{"formula": "Rh5Pt4", "sg": "I4/mmm, No. 139", "xc": "DFT (PBEsol)", "volume of the unit cell [Å³]": 254.9, "number of formula units Z": 2}
{"formula": "Ba7Zn2In4Sn6Br2", "sg": "R-3m, No. 166", "xc": "r2SCAN+rVV10", "unit-cell volume (hexagonal axes) [Å³]": 2129, "number of formula units Z": 3}
{"formula": "RuSi", "sg": "P21/c", "xc": "SOGGA", "volume of the conventional unit cell (Z = 4) [Å³]": 101.0}
{"formula": "KNaAl2O(AsO4)2", "sg": "Pnma", "xc": "DFT (r2SCAN)", "conventional cell volume [Å³]": 771.6, "number of formula units Z": 4}